First-principles data

With r²SCAN, we obtain for La12Mn5C15 [P-62m] a formation energy relative to the convex hull of 16 meV/atom, a cohesive energy Ec of 5.85 eV per atom, a DOS at EF of 0.20 per eV per atom, a bare Sommerfeld coefficient of 15.4 mJ/(mol K²) and a ρ of 6.20 g/cm3.
Calculations on RhMnBaO6 [No. 149] with r²SCAN yield a constant-volume heat capacity (Cv, 50 K) of 32.4 J/(mol K), a constant-volume heat capacity (Cv, 100 K) of 71.1 J/(mol K), a constant-volume heat capacity (Cv, 200 K) of 134.1 J/(mol K), a constant-volume heat capacity (Cv, 298 K) of 171.0 J/(mol K), a constant-volume heat capacity (Cv, 600 K) of 207.9 J/(mol K) and a constant-volume heat capacity (Cv, 1000 K) of 218.7 J/(mol K).
Calculations on cubic perovskite VCsF3 with harmonic phonons (r2SCAN, with PBEsol+U's Born charges) yield an upper-to-lower edge frequency ratio of the lowest phonon band gap (r2SCAN, 1 if no gap) of 1.1, a r2SCAN ZPE of 41.0 meV/atom, a harmonic vibrational entropy at 298 K from r2SCAN of 140.0 J/(mol K), a constant-volume heat capacity at 298 K (r2SCAN, harmonic approximation) of 112.0 J/(mol K) and a r2SCAN phonon frequency for octahedral tilting (imaginary values given as negative) of 165 cm⁻¹.
With r²SCAN, we obtain for Mg2MnPd6 [P42/mnm] a formation energy relative to the convex hull of 20 meV/atom, a cohesive energy Ec of 3.99 eV per atom, a DOS at EF of 0.34 per eV per atom, a bare Sommerfeld coefficient of 7.11 mJ/(mol K²) and a ρ of 9.04 g/cm3.
With r²SCAN, we obtain for Ba3Si2B6O16 [No. 2] a constant-volume heat capacity (Cv, 50 K) of 68 J/(mol K), a constant-volume heat capacity (Cv, 100 K) of 154 J/(mol K), a constant-volume heat capacity (Cv, 200 K) of 289 J/(mol K), a constant-volume heat capacity (Cv, 298 K) of 392 J/(mol K), a constant-volume heat capacity (Cv, 600 K) of 559 J/(mol K) and a constant-volume heat capacity (Cv, 1000 K) of 626 J/(mol K).
With r²SCAN, we obtain for trippkeite CuAs2O4 a constant-volume heat capacity (Cv, 50 K) of 32.2 J/(mol K), a constant-volume heat capacity (Cv, 100 K) of 64.4 J/(mol K), a constant-volume heat capacity (Cv, 200 K) of 109.2 J/(mol K), a constant-volume heat capacity (Cv, 298 K) of 135.1 J/(mol K), a constant-volume heat capacity (Cv, 600 K) of 162.4 J/(mol K) and a constant-volume heat capacity (Cv, 1000 K) of 170.1 J/(mol K).
Calculations on La2SbTe [R-3m] with r2SCAN+rVV10, harmonic yield an upper-to-lower edge frequency ratio of the lowest phonon band gap (r2SCAN, 1 if no gap) of 1, a r2SCAN ZPE of 19.5 meV/atom and a harmonic vibrational entropy at 298 K from r2SCAN of 174.8 J/(mol K).
Calculations on NiBiTe [Pmn21] with PBEsol+DMFT yield a Sommerfeld coefficient γ of 5.874 mJ/(mol K²).
Calculations on Pd2YSi2 [No. 139] with r²SCAN yield a mean atomic volume Vat (T = 300 K) of 17.16 Å³/atom, a crystal density (300 K) of 6.93 g/cm3, a static bulk modulus of 139 GPa, a bulk modulus of elasticity at 0 K of 136 GPa, a bulk modulus of elasticity at 300 K of 133 GPa and a heat capacity Cp at 300 K of 118.0 J/(mol K).
Calculations on Y3KF10 [No. 225] with r²SCAN yield a phonon entropy Sph(50 K) of 24 J/(mol K), a phonon entropy Sph(100 K) of 94 J/(mol K), a phonon entropy Sph(200 K) of 238 J/(mol K), a phonon entropy Sph(298 K) of 351 J/(mol K), a phonon entropy Sph(600 K) of 578 J/(mol K) and a phonon entropy Sph(1000 K) of 752 J/(mol K).
Calculations on Ti4In2C [I41/amd] with r2SCAN+DMFT at 600 K with a fixed double counting yield a magnetic-ion character at the poorer band edge in DMFT, set to 0 if gapless or if a wide band determines the gap of 0.00 % and an electronic heat capacity coefficient by DMFT of 23.17 mJ/(mol K²).
With PBEsol+DMFT, we obtain for Co2GdGe2 [No. 139] (fixed NpCo2Ge2 cell) a Sommerfeld coefficient γ of 8.925 mJ/(mol K²).
With r2SCAN+rVV10, we obtain for ZrBaP2 [No. 166] a formation energy relative to the convex hull of 36 meV/atom, a cohesive energy Ec of 5.20 eV per atom, a DOS at EF of 0.13 per eV per atom, a bare Sommerfeld coefficient of 1.20 mJ/(mol K²) and a ρ of 4.88 g/cm3.
With r²SCAN, we obtain for Li4GeO4 [Cmcm] a phonon entropy Sph(50 K) of 3.6 J/(mol K), a phonon entropy Sph(100 K) of 19.8 J/(mol K), a phonon entropy Sph(200 K) of 72.0 J/(mol K), a phonon entropy Sph(298 K) of 126.0 J/(mol K), a phonon entropy Sph(600 K) of 254.7 J/(mol K) and a phonon entropy Sph(1000 K) of 361.8 J/(mol K).
With r²SCAN, we obtain for Cu6Se2S [No. 12] a formation energy relative to the convex hull of 86 meV/atom, a cohesive energy Ec of 3.58 eV per atom, a DOS at EF of 0.11 per eV per atom, a bare Sommerfeld coefficient of 2.34 mJ/(mol K²) and a ρ of 6.11 g/cm3.
With r²SCAN, we obtain for Mo2V5Ti2 [No. 12] a formation energy relative to the convex hull of 39 meV/atom, a cohesive energy Ec of 4.92 eV per atom, a DOS at EF of 1.04 per eV per atom, a bare Sommerfeld coefficient of 22.05 mJ/(mol K²) and a ρ of 6.74 g/cm3.
Calculations on ULi7O6 [No. 146] with r2SCAN+U yield a phonon entropy Sph(100 K) of 41 J/(mol K), a phonon entropy Sph(200 K) of 133 J/(mol K), a phonon entropy Sph(298 K) of 224 J/(mol K), a phonon entropy Sph(600 K) of 431 J/(mol K) and a phonon entropy Sph(1000 K) of 601 J/(mol K).
With r²SCAN, we obtain for Al2CuNi9 [No. 123] a formation energy relative to the convex hull of 26 meV/atom, a cohesive energy Ec of 4.67 eV per atom, a DOS at EF of 0.67 per eV per atom, a bare Sommerfeld coefficient of 19.0 mJ/(mol K²) and a ρ of 8.21 g/cm3.
Calculations on MnAg6Cl12 [No. 148] with r2SCAN+U+rVV10 yield a formation energy relative to the convex hull of 29 meV/atom, a DOS at EF of 0.35 per eV per atom, a bare Sommerfeld coefficient of 15.6 mJ/(mol K²) and a ρ of 4.36 g/cm3.
Calculations on Au3Ag2Sr [No. 63] with r²SCAN yield a formation energy relative to the convex hull of 70 meV/atom, a cohesive energy Ec of 3.33 eV per atom, a DOS at EF of 0.33 per eV per atom, a bare Sommerfeld coefficient of 4.68 mJ/(mol K²), a ρ of 10.92 g/cm3 and a formation energy with SOC of -0.354 eV per atom.
Calculations on MnHf4 [No. 72] with PBEsol+DMFT yield a Sommerfeld coefficient γ of 20.640 mJ/(mol K²).
With r2SCAN+rVV10, we obtain for amorphous Pb40Te60 oxide (remark: a learned potential made the glass) a vibrational entropy at 300 K of 3.52 k_B per atom and a ZPVE of 53.5 meV/atom.
Calculations on an Ir3Cr(111) slab [No. 221] (slab thickness = 4.4 Å) with PBEsol+DMFT yield a Sommerfeld coefficient γ of 13.156 mJ/(mol K²).
Calculations on NbRh3Zn2 [P4/mmm] with r²SCAN yield a formation energy relative to the convex hull of 89 meV/atom, a cohesive energy Ec of 4.79 eV per atom, a DOS at EF of 0.45 per eV per atom, a bare Sommerfeld coefficient of 6.36 mJ/(mol K²) and a ρ of 10.28 g/cm3.
With r2SCAN+rVV10, we obtain for cubic Rb2S a constant-volume heat capacity (Cv, 50 K) of 41.4 J/(mol K), a constant-volume heat capacity (Cv, 100 K) of 61.8 J/(mol K), a constant-volume heat capacity (Cv, 200 K) of 71.1 J/(mol K), a constant-volume heat capacity (Cv, 298 K) of 73.2 J/(mol K), a constant-volume heat capacity (Cv, 600 K) of 74.4 J/(mol K) and a constant-volume heat capacity (Cv, 1000 K) of 74.7 J/(mol K).
Calculations on RbVO2(IO3)2 [P-1] with r²SCAN yield a phonon entropy Sph(50 K) of 42 J/(mol K), a phonon entropy Sph(100 K) of 107 J/(mol K), a phonon entropy Sph(200 K) of 216 J/(mol K), a phonon entropy Sph(298 K) of 300 J/(mol K), a phonon entropy Sph(600 K) of 478 J/(mol K) and a phonon entropy Sph(1000 K) of 623 J/(mol K).
Calculations on RbScO2 [P63/mmc] with r²SCAN yield a constant-volume heat capacity (Cv, 50 K) of 14.4 J/(mol K), a constant-volume heat capacity (Cv, 100 K) of 38.0 J/(mol K), a constant-volume heat capacity (Cv, 200 K) of 70.0 J/(mol K), a constant-volume heat capacity (Cv, 298 K) of 83.6 J/(mol K), a constant-volume heat capacity (Cv, 600 K) of 95.2 J/(mol K) and a constant-volume heat capacity (Cv, 1000 K) of 98.0 J/(mol K).
Calculations on SnRh5Sc2B2 [No. 127] with r²SCAN yield a formation energy relative to the convex hull of 0.0 meV/atom, a cohesive energy Ec of 5.99 eV per atom, a DOS at EF of 0.20 per eV per atom, a bare Sommerfeld coefficient of 4.7 mJ/(mol K²), a ρ of 8.96 g/cm3 and a formation energy with SOC of -0.898 eV per atom.
Calculations on NiCu2Se2 [No. 72] with r²SCAN yield a formation energy relative to the convex hull of 86 meV/atom, a cohesive energy Ec of 3.65 eV per atom, a DOS at EF of 0.69 per eV per atom, a bare Sommerfeld coefficient of 8.15 mJ/(mol K²) and a ρ of 7.44 g/cm3.
Calculations on a MoV2O6(001) slab [No. 136] (slab thickness = 8.2 Å) with PBEsol+DMFT yield a Sommerfeld coefficient γ of 15.444 mJ/(mol K²).
With r2SCAN+rVV10, we obtain for V5RbTe8 [No. 12] a formation energy relative to the convex hull of 0.0 meV/atom, a cohesive energy Ec of 3.91 eV per atom, a DOS at EF of 0.36 per eV per atom, a bare Sommerfeld coefficient of 12.0 mJ/(mol K²), a ρ of 6.05 g/cm3 and a formation energy with SOC of -0.649 eV per atom.
With r2SCAN+rVV10, we obtain for amorphous antimony-selenium (48 at.% Sb and 52 at.% Se) (remark: a learned potential made the glass) a vibrational entropy at 300 K of 5.50 k_B per atom and a ZPVE of 21.1 meV/atom.